r²SCAN+D4 run on Zn3Bi2S2Cl8 (space group #12) finished: cell volume V = 711.9 Å³, number of atoms in the cell = 30, volume per atom = 23.73 Å³